| Formula | Space group | Method | Result |
|---|---|---|---|
| InCaSr2C | P4/mmm, No. 123 | DFT-PBEsol | Drude plasma energy (mean over directions) 2.454 eV; Drude plasma energy (in the basal plane) 2.483 eV; Drude plasma energy (along c) 2.394 eV; resistivity times mean free path, ρλ (mean over directions) 15.90 10⁻¹⁶ Ω m²; resistivity times mean free path, ρλ (in the basal plane) 15.61 10⁻¹⁶ Ω m²; resistivity times mean free path, ρλ (along c) 16.50 10⁻¹⁶ Ω m² |
| AlAg3 | Pmm2, No. 25 | DFT-PBEsol | Drude plasma energy (mean over directions) 7.551 eV; resistivity times mean free path, ρλ (mean over directions) 9.503 10⁻¹⁶ Ω m² |